First-principles data

non-crystalline HfLaZrO$_{x}$N$_{y}$ (Hf:La:Zr = 39:35:26, O:N = 57:43) was studied in r²SCAN+rVV10 (remark: a learned potential made the glass), where its mass density ρ$_{m}$ equals 7.323 g/cm3, its E-modulus equals 112.618 GPa, its mean cationic coordination number ⟨CN⟩ equals 5.884, its average distance between bonded atoms equals 2.273 angstrom and its ΔE$_{form}$ equals -2.796 eV per atom.
Rb2SnPbAsBi [Pm] was studied in DFT-HSE06, where its mass per unit volume equals 5.625 g/cm3 and its mean nearest-neighbour distance equals 3.116 angstrom.
Within r²SCAN+rVV10, potassium mercury tin sulfide (K$_{2}$HgSnS$_{4}$) [#121] is found to have a mass per unit volume of 4.35 g/cm3, an energy above the convex hull of competing phases of -15 meV atom⁻¹ and a cohesive energy (E$_{coh}$) of 3.20 eV per atom.
Within r²SCAN+rVV10, Co$_{5}$SiP$_{2}$ [#164] is found to have a mass per unit volume of 7.14 g/cm3, an energy above the convex hull of competing phases of 257 meV atom⁻¹, a cohesive energy (E$_{coh}$) of 4.83 eV per atom and an electronic DOS g(E$_{F}$) of 0.46 per eV per atom.
When Pd5B2 (C2/c) is measured, the density is 10.684 g/cm³ (X-ray). Within DFT-r2SCAN, palladium boride (Pd$_{5}$B$_{2}$) [#15] is found to have a mass per unit volume of 10.57 g/cm3, an energy above the convex hull of competing phases of 8 meV atom⁻¹, a cohesive energy (E$_{coh}$) of 4.96 eV per atom and an electronic DOS g(E$_{F}$) of 0.31 per eV per atom.
Within DFT-r2SCAN, orthorhombic lead bismuth niobate is found to have a mass per unit volume of 8.03 g/cm3, an energy above the convex hull of competing phases of -1 meV atom⁻¹ and a cohesive energy (E$_{coh}$) of 5.41 eV per atom.
Sb$_{8}$Te$_{3}$ [#166] was studied in r²SCAN+rVV10, where its mass per unit volume equals 6.48 g/cm3, its energy above the convex hull of competing phases equals 4 meV atom⁻¹, its cohesive energy (E$_{coh}$) equals 2.77 eV per atom and its electronic DOS g(E$_{F}$) equals 0.055 per eV per atom.
Within r²SCAN+U, nickel iridium oxide (Ni$_{3}$IrO$_{5}$) [#63] is found to have a mass per unit volume of 7.91 g/cm3, an energy above the convex hull of competing phases of 313 meV atom⁻¹ and an electronic DOS g(E$_{F}$) of 0.28 per eV per atom.
non-crystalline In$_{0.53}$Zn$_{0.28}$Ga$_{0.19}$O$_{1.36}$ was studied in r²SCAN+rVV10 (remark: a learned potential made the glass), where its mass density ρ$_{m}$ equals 6.245 g/cm3, its E-modulus equals 101.121 GPa, its mean cationic coordination number ⟨CN⟩ equals 4.992, its average distance between bonded atoms equals 2.068 angstrom and its ΔE$_{form}$ equals -1.757 eV per atom.
Ti$_{2}$PtSiGe [#71] was studied in DFT-r2SCAN, where its mass per unit volume equals 8.551 g/cm3, its mean nearest-neighbour distance equals 2.467 angstrom, its cell parameter a equals 7.657 angstrom, its lattice constant b equals 8.909 angstrom and its lattice constant c equals 8.917 angstrom.
ZrAuSb2 [Amm2] was studied in DFT-r2SCAN (remark: elastically unstable), where its mass per unit volume equals 9.58 g/cm3.
Sr$_{3}$Pb$_{2}$Ti$_{6}$SnO$_{18}$ [#38] was studied in HSEsol, where its mass per unit volume equals 6.30 g/cm3 and its energy above the convex hull of competing phases equals 37 meV atom⁻¹.
Within DFT-r2SCAN, Mn2Ga2Ge [C2/m] is found to have a mass per unit volume of 6.79 g/cm3, an energy above the convex hull of competing phases of 96 meV atom⁻¹, a cohesive energy (E$_{coh}$) of 3.29 eV per atom and an electronic DOS g(E$_{F}$) of 0.34 per eV per atom.
Within DFT-PBEsol, yttrium hafnium nitride (Y$_{2}$HfN$_{2}$) [#166] is found to have a mass per unit volume of 7.86 g/cm3, an energy above the convex hull of competing phases of 71 meV atom⁻¹ and an electronic DOS g(E$_{F}$) of 0.29 per eV per atom.
Within DFT-r2SCAN, ThSr5K3F17 [Pm, No. 6] is found to have a mass per unit volume of 4.44 g/cm3 and a cohesive energy (E$_{coh}$) of 5.21 eV per atom.
a-Ta–P (75 at.% Ta and 25 at.% P) was studied in DFT-r2SCAN (remark: a learned potential made the glass), where its dens. equals 14.1 g/cm3.
Within DFT-r2SCAN, Nb$_{2}$ReOs intermetallic [#225] is found to have a mass per unit volume of 14.50 g/cm3, an energy above the convex hull of competing phases of 19 meV atom⁻¹, a cohesive energy (E$_{coh}$) of 7.42 eV per atom and an electronic DOS g(E$_{F}$) of 0.73 per eV per atom.
Within HSE06+D3, Zr$_{2}$TiS$_{3}$H$_{3}$Br$_{3}$ [#8] is found to have a mass per unit volume of 4.564 g/cm3, a mean nearest-neighbour distance of 2.256 angstrom, a cell parameter a of 5.991 angstrom, a lattice constant b of 10.38 angstrom, a lattice constant c of 6.955 angstrom and a β angle of the conventional unit cell of 106.6 deg.
Within DFT-r2SCAN, Ba$_{2}$SnSiAs$_{4}$ [#15] is found to have a mass per unit volume of 5.04 g/cm3, an energy above the convex hull of competing phases of 5 meV atom⁻¹ and a cohesive energy (E$_{coh}$) of 3.73 eV per atom.
Within DFT-r2SCAN, BaPtGa intermetallic [#198] is found to have a mass per unit volume of 8.24 g/cm3, an energy above the convex hull of competing phases of -94 meV atom⁻¹, a cohesive energy (E$_{coh}$) of 4.43 eV per atom and an electronic DOS g(E$_{F}$) of 0.63 per eV per atom.
Within DFT-r2SCAN, barium gallium germanide (Ba$_{2}$Ga$_{3}$Ge) [#69] is found to have a mass per unit volume of 5.44 g/cm3, an energy above the convex hull of competing phases of -11 meV atom⁻¹, a cohesive energy (E$_{coh}$) of 3.38 eV per atom and an electronic DOS g(E$_{F}$) of 0.33 per eV per atom.
Within DFT-r2SCAN, Sr3Co2O4Cl2 [I4/mmm] is found to have a mass per unit volume of 4.80 g/cm3, an energy above the convex hull of competing phases of 44 meV atom⁻¹ and a cohesive energy (E$_{coh}$) of 4.90 eV per atom.
TaNb2Al [Cmmm] was studied in DFT-r2SCAN, where its mass per unit volume equals 9.35 g/cm3, its energy above the convex hull of competing phases equals 103 meV atom⁻¹, its cohesive energy (E$_{coh}$) equals 6.26 eV per atom and its electronic DOS g(E$_{F}$) equals 0.87 per eV per atom.
yttrium tantalum iridium antimonide (YTaIr$_{2}$Sb$_{2}$) [#31] was studied in DFT-HSE06, where its mass per unit volume equals 11.73 g/cm3, its mean nearest-neighbour distance equals 2.628 angstrom, its cell parameter a equals 4.472 angstrom, its lattice constant b equals 8.987 angstrom, its lattice constant c equals 6.326 angstrom and its mean bond length between the Ta site and its 4 nearest neighbours equals 2.633 angstrom.